Within DFT-r2SCAN, FeNiSi2 in Fm-3m is found to have a formation enthalpy of -0.2 eV per atom.

NaYZnSe3 in R3m was studied in r2SCAN+rVV10, where its electron density-of-states effective mass equals 1.54 m_0, its minimum directional electron effective mass equals 0.47 m_0, its heaviest principal electron mass equals 1.21 m_0, its CB to CB+1 separation ΔE at the CBM k-point equals 1.57 eV, its density of states effective mass of holes mdh equals 1.63 m_0 and its hole effective mass in the lightest direction equals 0.59 m_0.